Simulation summary

When CoNi₂Si₆ [No. 164] is calculated with PET-OMat-S (machine-learned potential), the cell volume V is 117.5 Å³, the number of formula units Z is 1 and the volume per atom is 13.05 Å³.

We ran r2SCAN on W₄Al [No. 166] and found that its unit cell volume (hexagonal axes, Z = 3) is 234.8 Å³.

We ran r2SCAN on Zr₂IrCu [No. 225] and found that its cell volume is 281.9 Å³ and its number of atoms in the cell is 16.

We ran PET-OMat-S (machine-learned potential) on Mn₂Fe₃Co₃ [No. 166] and found that its unit cell volume (hexagonal axes, 24 atoms) is 248.8 Å³.

We ran r²SCAN+rVV10 on Mn₃CrO₈ [No. 164] and found that its volume of the unit cell is 110.8 Å³ and its number of formula units Z is 1.

We ran r2SCAN on Na5BrCl4 [I4/mmm] and found that its volume of the conventional unit cell is 459.0 Å³ and its number of formula units Z is 2.

When MgPtPd₄ [No. 65] is calculated with r2SCAN, the volume of the conventional unit cell (12 atoms) is 180.7 Å³.

We ran r²SCAN+D3(BJ) on rock-salt caesium chloride [No. 225] and found that its unit cell volume (Z = 4) is 336.1 Å³.

When Rb₂MgBr₂Cl₂ [No. 139] is calculated with r2SCAN, the unit-cell volume is 457.0 Å³ and the number of atoms in the cell is 14.

We ran PBE on InAl₂AsSb₂ [No. 8] and found that its cell volume V (Z = 2) is 356.2 Å³.

When AlB7N8 [Cmm2] is calculated with PBE+D3(BJ), the unit cell volume (Z = 2) is 295.9 Å³.

When chalcopyrite cadmium tin diarsenide [No. 122] is calculated with PET-OMat-S (machine-learned potential), the cell volume V (16 atoms) is 473.7 Å³ and the volume per atom is 29.61 Å³.

We ran r2SCAN on V₄Cr₃Mo₂ [No. 8] and found that its unit cell volume (18 atoms) is 235.4 Å³ and its volume per atom is 13.08 Å³.

We ran r2SCAN on Co₄IrPt₄ [No. 63] and found that its cell volume (Z = 4) is 487.4 Å³.

We ran PBE on SmZn₃ [No. 62] and found that its volume of the conventional unit cell is 307.7 Å³, its number of formula units Z is 4 and its volume per atom is 19.23 Å³.

We ran r2SCAN on Sr₂Ni₂GeN [No. 71] and found that its cell volume (Z = 2) is 229.7 Å³ and its volume per atom is 19.14 Å³.

When VSbO2Br [P21/m] is calculated with r²SCAN+U, the unit cell volume (Z = 2) is 178.5 Å³ and the volume per atom is 17.85 Å³.

We ran HSE06 on RaTiF₆ [No. 225] and found that its volume of the unit cell is 751.0 Å³, its number of formula units Z is 4 and its volume per atom is 23.47 Å³.

We ran r²SCAN+rVV10 on BaLa₁₁ [No. 164] and found that its volume of the conventional unit cell (24 atoms) is 926.6 Å³.

We ran PET-OMAD-S (machine-learned potential) on alpha-LiH₂N [No. 82] and found that its volume of the unit cell (32 atoms) is 246.4 Å³ and its volume per atom is 7.700 Å³.

When Ni2GaAl [P4/mmm] is calculated with SG4, the cell volume is 47.22 Å³ and the number of formula units Z is 1.

We ran Stillinger-Weber (force field) on Hg₄SSe₃ [No. 6] and found that its volume of the conventional unit cell is 218.8 Å³ and its number of formula units Z is 1.

When Li₃TaS₃Te [No. 160] is calculated with SevenNet-0 (machine-learned potential), the unit-cell volume (hexagonal axes, Z = 3) is 726.3 Å³.

When Fe2CoPd [Cmcm] is calculated with EAM (force field), the conventional cell volume is 195.6 Å³ and the number of formula units Z is 4.

When SiBiTe₃ [No. 148] is calculated with r²SCAN+D3(BJ), the unit cell volume (hexagonal axes, Z = 6) is 1006 Å³.

We ran HSEsol on Ba4Sn11OsO16 [P1] and found that its volume of the conventional unit cell is 591.4 Å³ and its number of atoms in the cell is 32.

When AgTlMnTe₂ [No. 22] is calculated with PBEsol, the unit-cell volume is 533.1 Å³ and the number of atoms in the cell is 20.

When InGa₂N₃ [No. 36] is calculated with HSE06, the volume of the conventional unit cell is 303.4 Å³, the number of atoms in the cell is 24 and the volume per atom is 12.64 Å³.

We ran r²SCAN+rVV10 on LaBiOTe₂ [No. 129] and found that its unit cell volume (Z = 2) is 290.4 Å³ and its volume per atom is 29.04 Å³.

We ran MS-B86bl on Pt3Te2 [R32] and found that its unit-cell volume (hexagonal axes, 15 atoms) is 311.9 Å³.

When LaGa₂ [No. 191] is calculated with r²SCAN+rVV10, the unit-cell volume (Z = 1) is 70.86 Å³ and the volume per atom is 23.62 Å³.

When scandium monoarsenide [No. 216] is calculated with r2SCAN, the conventional cell volume (Z = 4) is 226.5 Å³.